Calculated properties

Crystal & Symmetry & Functional & Remark & Result \\
\hline
Fe₂TlS₃ & P2₁/m, monoclinic & DFT-r2SCAN & - & mean-field transition temperature TMF 1920 K; asymptotic Curie temperature -1590 K; magnon bandwidth 287 meV; largest spin-wave velocity 97 km s⁻¹ \\
NiRhAs & P4/nmm & DFT-r2SCAN & - & bulk modulus B0 207 GPa \\
Sr2BiGaTe5 & Cmc21 & r²SCAN+rVV10 & - & elastic tensor component C11 75.1 GPa; elastic tensor component C12 19.6 GPa; elastic tensor component C13 29.3 GPa; elastic tensor component C22 49.1 GPa; elastic tensor component C23 29.1 GPa; elastic tensor component C33 48.2 GPa \\
In₂Cu₃Ni₃ & Pmmm, orthorhombic & DFT-r2SCAN & - & small-sphere absorption in water over the 400–700 nm range 19 μm²/μm³; small-sphere absorption in water over the 700–1350 nm range 5.2 μm²/μm³ \\
Ba2InRuO6 & Fm-3m & DFT-r2SCAN & - & E_above_hull 0.0 meV atom⁻¹; energy of cohesion 5.20 eV atom⁻¹; ρ 7.02 g/cm^3 \\
PtCuLa₄Ra₂O₁₀ & Cmmm, orthorhombic & DFT-r2SCAN & - & calculated VBM–CBM gap 1.49 eV \\
CaCoZn3 & Cmcm & DFT-r2SCAN & - & bare plasma frequency ωpl 2.67 eV; vF,rms 3.63 ×10⁵ m/s; figure of merit ρ0λ 27.8 ×10⁻¹⁶ Ω m²; minimum plasma frequency 2.62 eV; maximum Drude plasma frequency 2.74 eV; electrical resistivity times electron mean free path (ρ·λ) for transport along the best axis 26.1 ×10⁻¹⁶ Ω m² \\
amorphous Nb70Si22Ta8 oxide & - & DFT-r2SCAN & a learned potential made the glass & dielectric constant κ (static) 17.349 \\